Computed values

When CoHfP (space group Pnma, #62) is calculated with r2SCAN+rVV10, the unit-cell volume is 159.5 Å³ and the number of atoms in the cell is 12.

We ran SevenNet-0 (machine-learned potential) on GaIn₃N₄ (space group Pm, #6) and found that its unit-cell volume is 119.6 Å³, its number of formula units Z is 1 and its volume per atom is 14.94 Å³.

We ran r2SCAN on Ir₂NaAs₂ (space group I4/mmm, #139) and found that its unit-cell volume is 198.1 Å³ and its number of formula units Z is 2.

We ran r2SCAN on WIrNiSi3 (space group Pmm2) and found that its unit-cell volume (6 atoms) is 90.64 Å³.

We ran PBEsol on AlGa₄P₄As (space group R3m, #160) and found that its unit-cell volume (hexagonal axes) is 619.7 Å³ and its number of formula units Z is 3.

We ran r2SCAN on ScMn₂O₅ (space group Cmcm, #63) and found that its unit-cell volume (32 atoms) is 364.5 Å³.

We ran HSE06 on CuAl4MnSe8 (space group R3m) and found that its unit-cell volume (hexagonal axes) is 886.6 Å³ and its number of formula units Z is 3.

We ran r2SCAN on SrCoNb2N4 (space group Cmcm) and found that its unit-cell volume (Z = 4) is 375.4 Å³.

We ran r2SCAN on Ti₂ZrO₃ (space group P6̄2m, #189) and found that its unit-cell volume (6 atoms) is 65.88 Å³ and its volume per atom is 10.98 Å³.

When NbHfC₂ (space group I4₁/amd, #141) is calculated with r2SCAN, the unit-cell volume (Z = 4) is 189.0 Å³ and the volume per atom is 11.81 Å³.

We ran HSE06 on Ga₂Ta₃B₂ (space group Immm, #71) and found that its unit-cell volume is 183.7 Å³ and its number of atoms in the cell is 14.

When ZnHg₂Mg₃Te₆ (space group P3m1, #156) is calculated with rVV10+SOC, the unit-cell volume (12 atoms) is 412.7 Å³.

We ran PBEsol on Ag₂LiBN₂ (space group I4/mmm, #139) and found that its unit-cell volume (Z = 2) is 163.5 Å³ and its volume per atom is 13.63 Å³.

When C₁₈H₁₈Eu₂N₂O₂₂ (space group P1̄, #2) is calculated with r2SCAN+rVV10, the unit-cell volume is 605.7 Å³ and the number of atoms in the cell is 62.

We ran PBE+U on Cd₂Rh₂NdGd (space group Pnma, #62) and found that its unit-cell volume (Z = 4) is 531.1 Å³.

We ran r2SCAN on Na3GaF6 (space group P21/c) and found that its unit-cell volume (20 atoms) is 240.8 Å³.

When NiIr (space group I4₁/amd, #141) is calculated with PBEsol, the unit-cell volume is 98.06 Å³, the number of atoms in the cell is 8 and the volume per atom is 12.26 Å³.

We ran r2SCAN on K2CdSiSe4 (space group I-4) and found that its unit-cell volume is 479.9 Å³ and its number of atoms in the cell is 16.

When alpha-Sn is calculated with MS2, the unit-cell volume (8 atoms) is 277.6 Å³.

When silver subfluoride (Ag2F) (space group P-3m1) is calculated with r2SCAN, the unit-cell volume (3 atoms) is 44.45 Å³ and the volume per atom is 14.82 Å³.

When GaInTe₂ (space group I222, #23) is calculated with PET-OMat-S (machine-learned potential), the unit-cell volume is 500.5 Å³, the number of atoms in the cell is 16 and the volume per atom is 31.28 Å³.

When WAs₂O₈ (space group C2/m, #12) is calculated with r2SCAN+rVV10, the unit-cell volume is 577.7 Å³, the number of formula units Z is 4 and the volume per atom is 13.13 Å³.

When Zr7Mn2 (space group C2/m) is calculated with PET-OMat-S (machine-learned potential), the unit-cell volume is 362.3 Å³ and the number of atoms in the cell is 18.

When CoMoSi₂ (space group P4/mmm, #123) is calculated with PBE, the unit-cell volume (4 atoms) is 49.99 Å³.